DFT results

At the DFT (r2SCAN) level, the fluorine 1s core state in F6KPuSr (P-31c) (reference: LiF, in space group 225) shows a binding energy shift of 4.21 eV, an initial state part of the shift of 5.05 eV and a screening part of the shift of -0.85 eV.